Calculated properties

[r2SCAN+rVV10] TaNb2Te6 (Cm): states at Fermi level with spin-orbit coupling = 0.36 per eV per atom
[r2SCAN] Sr2Au7Ga2 (C2/m): states at Fermi level with spin-orbit coupling = 0.38 per eV per atom
[r2SCAN+rVV10] YMgTe2 (Amm2): states at Fermi level with spin-orbit coupling = 0.15 per eV per atom
[r2SCAN] Ag3Au2Sn (Fddd): states at Fermi level with spin-orbit coupling = 0.27 per eV per atom
[r2SCAN] Y2HfP3 (I4/mmm): states at Fermi level with spin-orbit coupling = 0.24 per eV per atom, cohesive energy with spin-orbit coupling = 5.73 eV/atom
[r2SCAN] CrB-type HfAl (Cmcm): states at Fermi level with spin-orbit coupling = 0.52 per eV per atom, cohesive energy with spin-orbit coupling = 5.26 eV/atom
[r2SCAN] U4PS3 (R-3m): states at Fermi level with spin-orbit coupling = 0.73 per eV per atom
[r2SCAN+rVV10] CdI2-type HfTe2: states at Fermi level with spin-orbit coupling = 0.21 per eV per atom
[r2SCAN+rVV10] Cs2RbPa3S8 (P1): states at Fermi level with spin-orbit coupling = 0.36 per eV per atom
[r2SCAN] AgReCl6 (R-3): states at Fermi level with spin-orbit coupling = 0.37 per eV per atom
[r2SCAN] Pd2Pt3Cu2 (C2/m): states at Fermi level with spin-orbit coupling = 0.96 per eV per atom
[r2SCAN] Ni5Pt3 (P4/mmm): states at Fermi level with spin-orbit coupling = 1.12 per eV per atom, cohesive energy with spin-orbit coupling = 4.85 eV/atom
[r2SCAN] NiCuSn2 (P-3m1): states at Fermi level with spin-orbit coupling = 0.38 per eV per atom
[r2SCAN] Hf3MoMn8 (P1): states at Fermi level with spin-orbit coupling = 0.75 per eV per atom
[r2SCAN] YMgAuZn (F-43m): states at Fermi level with spin-orbit coupling = 0.50 per eV per atom
[r2SCAN] Ta12NbO33 (C2): states at Fermi level with spin-orbit coupling = 0.17 per eV per atom, cohesive energy with spin-orbit coupling = 7.15 eV/atom